AuGdPdSi2 (space group I-4m2) by DFT-r2SCAN → energy above hull 0.0 meV/atom, cohesive energy 4.97 eV/atom, states at Fermi level 0.30 per eV per atom, unenhanced Sommerfeld coefficient 3.55 mJ/(mol K²), density 9.65 g/cm³, formation energy with spin-orbit coupling -0.807 eV/atom
Cr5Se8 (space group C2/m) by DFT-r2SCAN → energy above hull 14 meV/atom, cohesive energy 3.68 eV/atom, states at Fermi level 0.20 per eV per atom, unenhanced Sommerfeld coefficient 6.1 mJ/(mol K²), density 4.96 g/cm³
GaLi4O6Pd (space group C2) by DFT-r2SCAN → energy above hull 48 meV/atom, cohesive energy 4.19 eV/atom, states at Fermi level 0.37 per eV per atom, unenhanced Sommerfeld coefficient 10.3 mJ/(mol K²), density 4.72 g/cm³
Fe3GaMn (space group P21/m) by DFT-r2SCAN → energy above hull 82 meV/atom, cohesive energy 4.05 eV/atom, states at Fermi level 0.53 per eV per atom, unenhanced Sommerfeld coefficient 6.20 mJ/(mol K²), density 7.69 g/cm³
Mg4CuAu2 (space group R-3m) by DFT-r2SCAN → energy above hull 25 meV/atom, cohesive energy 2.93 eV/atom, states at Fermi level 0.28 per eV per atom, unenhanced Sommerfeld coefficient 4.62 mJ/(mol K²), density 7.14 g/cm³, formation energy with spin-orbit coupling -0.438 eV/atom
Fe2Mn4P3 (space group Amm2) by DFT-r2SCAN → energy above hull 89 meV/atom, cohesive energy 4.05 eV/atom, states at Fermi level 0.43 per eV per atom, unenhanced Sommerfeld coefficient 9.09 mJ/(mol K²), density 6.39 g/cm³
BiP2Sn (space group R-3m) by DFT-r2SCAN → energy above hull 111 meV/atom, cohesive energy 3.00 eV/atom, states at Fermi level 0.41 per eV per atom, unenhanced Sommerfeld coefficient 3.84 mJ/(mol K²), density 7.05 g/cm³, formation energy with spin-orbit coupling 0.130 eV/atom
ClCs2I5V (space group Cm) by r²SCAN+U+rVV10 → energy above hull 74 meV/atom, states at Fermi level 0.31 per eV per atom, unenhanced Sommerfeld coefficient 6.57 mJ/(mol K²), density 4.66 g/cm³, formation energy with spin-orbit coupling -1.165 eV/atom